formula; space group; method; remark; result
CoPt2Ni2; I4mm; DFT-PBEsol; -; "volume of the unit cell 124.3 Å³; number of formula units Z 2"
alpha-Zr; P63/mmc; PBEsol+SOC; -; "volume of the unit cell (2 atoms) 44.93 Å³; volume per atom 22.46 Å³"
PtRb2P2; Cmcm, orthorhombic; r2SCAN+rVV10; -; volume of the unit cell (Z = 4) 562.8 Å³
Ag2ZrP2O8; P-3, trigonal; DFT-r2SCAN; -; "volume of the unit cell 185.5 Å³; number of atoms in the cell 13"
In2BeF4; Pnma, orthorhombic; DFT-r2SCAN; -; "volume of the unit cell 495.9 Å³; number of atoms in the cell 28"
RuTh5Sb3; P6_3/mcm, hexagonal; r2SCAN+rVV10; -; "volume of the unit cell 502.6 Å³; number of atoms in the cell 18"
rutile hafnium oxide; -; rev-vdW-DF2; -; "volume of the unit cell 74.45 Å³; number of formula units Z 2"
ScSe3; P2_1/m, monoclinic; rev-vdW-DF2; -; "volume of the unit cell 185.4 Å³; number of atoms in the cell 8; volume per atom 23.17 Å³"
AlTiC2; R-3m; PW91; -; volume of the unit cell (hexagonal axes, 12 atoms) 121.3 Å³
Al4B4N7As; Pm, monoclinic; rVV10; -; "volume of the unit cell 201.4 Å³; number of formula units Z 1"
Rb2MoO3(SeO3); R3m; DFT-r2SCAN; -; "volume of the unit cell (hexagonal axes) 481.2 Å³; number of formula units Z 3"
plutonium monosilicide; F-43m, cubic; DFT (LDA); not the ground state; "volume of the unit cell 241.9 Å³; number of atoms in the cell 8"